DFT results

Br3CaNa (R-3), atoms: as cut / G0W0 from r2SCAN / theoretical band gap by G0W0 7.44 eV
NaO8Rb3W2 (P-3m1) / G0W0 from r2SCAN / theoretical band gap by G0W0 7.72 eV